DFT results

Calculations on a PdNiTi₄(101) slab (P4/mmm) (outermost layer 2 Ti, subsurface NiPd) with DFT-r2SCAN yield an E_vac − EF of 3.2 eV.

With Boltzmann equation in r²SCAN+rVV10, we obtain for InSiSb (Imm2) (remark: without scattering by electrons) a κL,max/κL,min at 300 K (r2SCAN, BTE) of 1.75, a smallest principal value of the lattice thermal conductivity tensor at 300 K from the Boltzmann transport equation with r²SCAN of 8.28 W/(m K) and an average κ_lat (r2SCAN+vdW, 300 K) of 10.9 W/(m K).

Calculations on ZrCaSb₂ (R3̄m) with r²SCAN+rVV10 yield a Vzz(Ca) of 0.23 ×10²¹ V/m², an EFG asymmetry parameter η at the Ca site of 0.00, a magnitude of the Ca quadrupole coupling constant of 0.228 MHz, a highest pure quadrupole resonance frequency of calcium of 0.049 MHz, a Vzz(Zr) of -2.74 ×10²¹ V/m² and an EFG asymmetry parameter η at the Zr site of 0.00.

Calculations on sulfur on the oxygen site in non-crystalline Ti₃₃.₃₃O₆₆.₆₇ with DFT-HSE06 (remark: this method missed its lab check; a learned potential made the glass) yield a SD of vertical charge transition level from E_VBM across defect sites (q: +1 → +2) of 1.10 eV, a SD of vertical charge transition level from E_VBM across defect sites (q: +1 → 0) of 0.32 eV, a SD of vertical charge transition level from E_VBM across defect sites (q: 0 → +1) of 0.37 eV and a SD of vertical charge transition level from E_VBM across defect sites (q: -1 → 0) of 0.08 eV.

Calculations on In₃ScS₆ (R3) with DFT-r2SCAN yield a Vzz(Sc) of 0.38 ×10²¹ V/m², an EFG asymmetry parameter η at the Sc site of 0.00, a magnitude of the Sc quadrupole coupling constant of 2.04 MHz and a highest pure quadrupole resonance frequency of scandium of 0.437 MHz.

Calculations on PdSc₂Se (Cmcm) with DFT-r2SCAN yield a Vzz(Se) of 2.38 ×10²¹ V/m² and an EFG asymmetry parameter η at the Se site of 0.40.

With r²SCAN+rVV10, we obtain for Fm-3m LuS(100) on Pm-3m NbRh3(100) a W_sep of 3.34 J m⁻², a shortest interfacial contact distance of 2.54 angstrom and a work function difference (LuS minus NbRh₃) of -2.56 eV.

Calculations on S on P's site in CaP (P-62m) (site 4h at 1/3 2/3 0.2, in the growth that favours it most) with r²SCAN with HSE06 band edges (remark: further charges may be stable) yield a defect formation energy at mid-gap of 0.94 eV.

With DFT-r2SCAN, we obtain for RuNiSc₆ (I4/mmm) a Vzz(Ni) of -0.39 ×10²¹ V/m², an EFG asymmetry parameter η at the Ni site of 0.00, a magnitude of the Ni quadrupole coupling constant of 1.54 MHz, a highest pure quadrupole resonance frequency of nickel of 0.768 MHz, a Vzz(Ru) of -2.20 ×10²¹ V/m² and an EFG asymmetry parameter η at the Ru site of 0.00.

With DFT-r2SCAN, we obtain for Ga₈Au₄SrSi (P4mm) a K0 of 83 GPa.

With DFT-r2SCAN, we obtain for a Ga₂CuMg(102) slab (P4/mmm) a surface energy σ of 0.6 J m⁻².

Calculations on PbMgSSe (P6̄m2) ((0001) in-plane biaxial strain of +0.8%) with DFT-PBEsol (remark: doubtful) yield an average high-frequency dielectric constant of 10.54 and a n∞ (orientational average) of 3.247.